Simulation summary

TaNi2B2 [I4/mmm] | PBEsol | bulk resistivity × MFP, basal plane: 12.30 10⁻¹⁶ Ω m² | product of resistivity and electron mean free path along the c direction: 5.808 10⁻¹⁶ Ω m² | Poisson's ratio (Voigt–Reuss–Hill average): 0.249 | isotropic aggregate VP: 6.959 km s⁻¹ | transverse elastic wave velocity in the polycrystal: 4.021 km s⁻¹ | θD^el: 627.4 K
Ru2Cu [I4/mmm] | r2SCAN+rVV10 | bulk resistivity × MFP, basal plane: 5.625 10⁻¹⁶ Ω m² | product of resistivity and electron mean free path along the c direction: 12.23 10⁻¹⁶ Ω m²
tantalum metal [Im-3m], biaxial ε∥ = -1%, (111) plane | optB86b-vdW | bulk resistivity × MFP, basal plane: 4.169 10⁻¹⁶ Ω m² | product of resistivity and electron mean free path along the c direction: 4.093 10⁻¹⁶ Ω m² | total energy per atom referenced to zero strain: 3.211 meV atom⁻¹ | average in-plane stress (σxx + σyy)/2 (tensile > 0): -2.926 GPa
ScPtAg [I4mm] | r2SCAN | bulk resistivity × MFP, basal plane: 15.23 10⁻¹⁶ Ω m² | product of resistivity and electron mean free path along the c direction: 11.09 10⁻¹⁶ Ω m²
VPdS2 [R-3m] | r2SCAN | bulk resistivity × MFP, basal plane: 19.47 10⁻¹⁶ Ω m² | product of resistivity and electron mean free path along the c direction: 93.30 10⁻¹⁶ Ω m²
Pd3Sn [I4/mmm], at the lattice parameters of Ni3Sn | PBEsol | bulk resistivity × MFP, basal plane: 11.99 10⁻¹⁶ Ω m² | product of resistivity and electron mean free path along the c direction: 6.198 10⁻¹⁶ Ω m²
YPt3P [P4mm] | PBEsol | bulk resistivity × MFP, basal plane: 16.55 10⁻¹⁶ Ω m² | product of resistivity and electron mean free path along the c direction: 16.10 10⁻¹⁶ Ω m² | Poisson's ratio (Voigt–Reuss–Hill average): 0.326 | isotropic aggregate VP: 4.593 km s⁻¹ | transverse elastic wave velocity in the polycrystal: 2.335 km s⁻¹ | θD^el: 302.9 K
Zn2NiCu [P4/mmm] | r2SCAN | bulk resistivity × MFP, basal plane: 9.518 10⁻¹⁶ Ω m² | product of resistivity and electron mean free path along the c direction: 6.723 10⁻¹⁶ Ω m²
VP [P-6m2] | r2SCAN | bulk resistivity × MFP, basal plane: 36.72 10⁻¹⁶ Ω m² | product of resistivity and electron mean free path along the c direction: 24.28 10⁻¹⁶ Ω m² | energy relative to the NiAs-type phase: 27.75 meV atom⁻¹
3C-elemental silver, ε = +1.6% along [111], all other strain components zero | PBEsol | bulk resistivity × MFP, basal plane: 8.435 10⁻¹⁶ Ω m² | product of resistivity and electron mean free path along the c direction: 8.520 10⁻¹⁶ Ω m² | total energy per atom referenced to zero strain: 2.317 meV atom⁻¹ | uniaxial normal stress (compression negative): 2.899 GPa